Simulation summary

[PET-MAD-S 1.6 (machine-learned potential)] Cd2GeSiBi4 in I-4: volume = 34.3 Å³ per atom